Computed values

According to PET-MAD corrected by r2SCAN, by classical dynamics, Ga$_{2}$Ni$_{3}$Sr$_{5}$O$_{14}$ in C2 (element: O, temperature: 1200, vacancies: 2) has a log10 of O's tracer diffusion coefficient (or its upper limit) at 1200 K with 2% of its sites empty, in dynamics under a potential corrected by DFT of -5.89 cm²/s, a log10 of O's ionic conductivity (or its upper limit) at 1200 K with 2% of its sites empty, in dynamics under a potential corrected by DFT of -0.17 S/cm and an activation energy of O's diffusion with 2% of its sites empty, in dynamics under a potential corrected by DFT of 0.23 eV.